[r²SCAN] Ag₄Al (P2₁3, #198): avg. Bader charge (Ag) = -0.32 e, avg. Bader charge (Al) = 1.28 e
[r2SCAN+rVV10] C₂₆H₄₀FeN₂O₂ (P1̄, #2): avg. Bader charge (N) = -1.29 e, avg. Bader charge (H) = 0.03 e, avg. Bader charge (Fe) = 0.82 e, avg. Bader charge (C) = 0.12 e, avg. Bader charge (O) = -1.25 e
[r2SCAN+rVV10] Rb₃CeY₂Te₆ (C2/m, #12): avg. Bader charge (Rb) = 0.78 e, avg. Bader charge (Ce) = 1.72 e, avg. Bader charge (Y) = 1.89 e, avg. Bader charge (Te) = -1.31 e
[r²SCAN] K₃NbF₈ (P6₃mc, #186): avg. Bader charge (K) = 0.90 e, avg. Bader charge (Nb) = 3.15 e, avg. Bader charge (F) = -0.73 e
[r²SCAN] Ni6GeAs (P4/mmm): avg. Bader charge (Ni) = -0.01 e, avg. Bader charge (Ge) = 0.21 e, avg. Bader charge (As) = -0.15 e
[r2SCAN+U] fluorite NpO₂: avg. Bader charge (Np) = 2.57 e, avg. Bader charge (O) = -1.28 e
[r²SCAN] Ba₄Bi₃SbO₁₂ (C2/m, #12): avg. Bader charge (Ba) = 1.60 e, avg. Bader charge (Bi) = 2.17 e, avg. Bader charge (Sb) = 2.98 e, avg. Bader charge (O) = -1.32 e
[r2SCAN+U] Cu2NiTeO6 (I212121): avg. Bader charge (Cu) = 1.27 e, avg. Bader charge (Ni) = 1.37 e, avg. Bader charge (Te) = 3.39 e, avg. Bader charge (O) = -1.22 e
[r²SCAN] NaCaBiF₆ (P3, #143): avg. Bader charge (Na) = 0.91 e, avg. Bader charge (Ca) = 1.70 e, avg. Bader charge (Bi) = 2.27 e, avg. Bader charge (F) = -0.81 e
[r²SCAN] BiSc₃(BO₃)₄ (R32, #155): avg. Bader charge (Bi) = 2.07 e, avg. Bader charge (Sc) = 2.18 e, avg. Bader charge (B) = 2.42 e, avg. Bader charge (O) = -1.53 e
[r²SCAN] ZnIn₂Ga₂ (R3̄m, #166): avg. Bader charge (Zn) = 0.04 e, avg. Bader charge (In) = 0.07 e, avg. Bader charge (Ga) = -0.09 e
[r²SCAN] ZrNi2Ga2 (P4/nmm): avg. Bader charge (Zr) = 1.68 e, avg. Bader charge (Ni) = -0.71 e, avg. Bader charge (Ga) = -0.12 e